Computed values

Formula	Space group	Method	Shortest Co–Br bond length [Å]	Shortest Rb–Br bond length [Å]
Co2Rb3Br8	R-3m	r²SCAN+U+rVV10	2.37	3.30